Calculated properties

| formula | symmetry | method | remark | result |
|---|---|---|---|---|
| In2Mg2Ba | I4/mmm, tetragonal | PET-MAD-S 1.6 (machine-learned potential) | - | cell volume V 298.6 Å³; number of atoms in the cell 10; volume per atom 29.86 Å³ |
| BaSr2CaO4 | P4/mmm | rSCAN | - | cell volume V 140.6 Å³; number of formula units Z 1; volume per atom 17.57 Å³ |
| Pt4Co2Cu2Fe | Cm, monoclinic | PBEsol | - | cell volume V 233.0 Å³; number of formula units Z 2 |
| TiSn2O4 | P4_2/mbc, tetragonal | PBEsol | - | cell volume V 424.7 Å³; number of atoms in the cell 28 |
| SrSnV2O8 | P-3m1 | PET-MAD-S 1.6+D3(BJ) (machine-learned potential) | - | cell volume V (Z = 1) 183.3 Å³; volume per atom 15.28 Å³ |
| rhombohedral Sb2Se3 | R-3m | LDA | - | cell volume V (hexagonal axes, Z = 3) 383.9 Å³ |
| ZnCa2SrN | P4/mmm, tetragonal | r2SCAN+rVV10 | - | cell volume V 123.6 Å³; number of atoms in the cell 5 |
| LaLuO3 (lanthanum lutetium oxide) | P3m1, trigonal | SevenNet-0 (machine-learned potential) | - | cell volume V (Z = 1) 73.78 Å³ |
| Pt2Pd6Rh | Immm, orthorhombic | r2SCAN+SOC | - | cell volume V (18 atoms) 267.2 Å³; volume per atom 14.85 Å³ |
| Ta2TiIn2Se6 | C2/m, monoclinic | r2SCAN+rVV10 | - | cell volume V (Z = 2) 548.0 Å³ |
| Ag3TaSe4 | I-42m | PBE | - | cell volume V (Z = 2) 439.2 Å³ |
| Ge4SSeTe2 | C2/m | SevenNet-0 (machine-learned potential) | - | cell volume V (16 atoms) 389.6 Å³ |
| SnS3 | P4/nmm | HSE06 | - | cell volume V 179.1 Å³; number of atoms in the cell 8 |
| HgMg5S4Se2 | P3m1, trigonal | r2SCAN | - | cell volume V (12 atoms) 291.8 Å³ |
| SrZnO2 (strontium zincate) | Pnma, orthorhombic | PBE | - | cell volume V (Z = 4) 227.2 Å³; volume per atom 14.20 Å³ |
| AgTe3I | Pmna, orthorhombic | r2SCAN+D3 | - | cell volume V (20 atoms) 686.2 Å³ |
| OsMnVSc | F-43m, cubic | r2SCAN | doubtful | cell volume V 244.3 Å³; number of formula units Z 4 |
| pyrite-type SnO2 | Pa-3 | PET-MAD-S 1.6+D3(BJ) (machine-learned potential) | - | cell volume V (12 atoms) 131.5 Å³ |
| Pb4SO3 | Pm | r2SCAN+rVV10 | - | cell volume V 176.6 Å³; number of formula units Z 1 |
| AlLi2Cs3As2Te | Cmme, orthorhombic | r2SCAN+rVV10 | - | cell volume V 1095 Å³; number of atoms in the cell 36 |
| Al5P2AsSb2 | Imm2, orthorhombic | PBEsol | - | cell volume V 484.5 Å³; number of atoms in the cell 20 |
| Zr2HfN3 | Cmmm, orthorhombic | PBEsol | - | cell volume V 279.6 Å³; number of formula units Z 4; volume per atom 11.65 Å³ |
| W2CsO6 | R3m, rhombohedral | r2SCAN | - | cell volume V (hexagonal axes, Z = 12) 1658 Å³ |
| Rh3Sr4P | Pmm2, orthorhombic | rMS-RPBEl | - | cell volume V 223.7 Å³; number of formula units Z 1 |
| C40 chromium disilicide | - | r2SCAN | - | cell volume V (Z = 3) 104.2 Å³ |
| SnIn2 | Fm-3m, cubic | PBEsol | - | cell volume V (12 atoms) 359.6 Å³; volume per atom 29.97 Å³ |
| ZnCuRbSe2 | Cmme, orthorhombic | LDA | - | cell volume V (20 atoms) 479.4 Å³ |
| defect chalcopyrite HgGa2Te4 | I-4 | PBE | - | cell volume V 469.9 Å³; number of formula units Z 2; volume per atom 33.56 Å³ |
| In3Zr | I4/mmm, tetragonal | r2SCAN+rVV10 | - | cell volume V 351.4 Å³; number of atoms in the cell 16 |
| InRbSe | P2_1/m, monoclinic | SOGGA | - | cell volume V 195.2 Å³; number of atoms in the cell 6; volume per atom 32.53 Å³ |
| Nb5Li3O14 | R3, rhombohedral | HSE06 | - | cell volume V (hexagonal axes) 2237 Å³; number of atoms in the cell 198 |
| SnCuAg2S4 | I-4, tetragonal | vdW-DF3-opt2 | - | cell volume V 353.0 Å³; number of formula units Z 2; volume per atom 22.06 Å³ |